Computed values

Within DFT-LDA, AuAl₂S₃I in Cm is found to have a unit cell volume (Z = 2) of 317.2 Å³ and a volume per atom of 22.66 Å³.
Within r²SCAN+rVV10, CaTe₂O₅ in P2₁/c is found to have a cell volume (Z = 4) of 528.6 Å³.
Within r²SCAN+D3(BJ), Hf₂Sn₂S₃Se₅ in Pm is found to have a unit cell volume of 297.9 Å³ and a number of formula units Z of 1.
Within DFT (PBEsol), CaZrTeO₆ in P312 is found to have a volume of the unit cell of 123.0 Å³ and a number of atoms in the cell of 9.